DFT results

With WC, we obtain for TiSF2 (#123) a unit-cell volume of 69.64 Å³ and a number of formula units Z of 1.

Calculations on Na4PbO4 (P-1) with r²SCAN+rVV10 yield a unit-cell volume (18 atoms) of 274.0 Å³.

Calculations on HfTa2C3 (#164) with DFT-PBEsol yield a unit-cell volume of 67.95 Å³ and a number of atoms in the cell of 6.

Calculations on YZn2AlGa (#22) with MACE-MPA-0 (machine-learned potential) yield a unit-cell volume of 369.5 Å³ and a number of atoms in the cell of 20.

Calculations on VO2(R) with DFT-r2SCAN yield a unit-cell volume of 58.32 Å³ and a number of atoms in the cell of 6.

With DFT-PBE, we obtain for Cu2FeNbS4 (#111) a unit-cell volume of 170.0 Å³ and a number of atoms in the cell of 8.

Calculations on ScZrAuZn (#99) with DFT-r2SCAN yield a unit-cell volume of 75.77 Å³ and a number of formula units Z of 1.

With SOGGA, we obtain for BaAu2Sn2 (I4/mmm) a unit-cell volume (Z = 2) of 253.0 Å³ and a volume per atom of 25.30 Å³.

Calculations on Cs5GdO4 (#8) with DFT-PBE yield a unit-cell volume of 605.4 Å³, a number of formula units Z of 2 and a volume per atom of 30.27 Å³.

Calculations on Cs2MgSnS4 (#5) with r²SCAN+rVV10 yield a unit-cell volume of 522.6 Å³ and a number of atoms in the cell of 16.

With PET-OMAD-S+D3(BJ) (machine-learned potential), we obtain for In4GaAs3Sb2 (Cm) a unit-cell volume of 567.5 Å³ and a number of formula units Z of 2.

With r²SCAN+U, we obtain for Ca2GeVO6 (#14) a unit-cell volume of 211.8 Å³, a number of atoms in the cell of 20 and a volume per atom of 10.59 Å³.

Calculations on Mn6TiO8 (#225) with DFT-r2SCAN yield a unit-cell volume (60 atoms) of 676.2 Å³.

Calculations on CuMnF4 (#14) with DFT-r2SCAN yield a unit-cell volume of 136.7 Å³ and a number of atoms in the cell of 12.

Calculations on Mo3AlC2 (#194) with DFT (LDA) yield a unit-cell volume of 144.3 Å³ and a number of atoms in the cell of 12.

Calculations on TiWO4 (#141) with r²SCAN+U yield a unit-cell volume (24 atoms) of 233.0 Å³.